PET-OMat-S (machine-learned potential) run on YAu₂Al (Fm-3m) finished: min. optical phonon freq. at Γ (imag. as negative) = 62.22 1/cm
r2SCAN run on Y₃Pt₄Ge₁₃ (R3c) finished: average Bader charge of Y = 1.75 e, average Bader charge of Pt = -1.16 e, average Bader charge of Ge = -0.05 e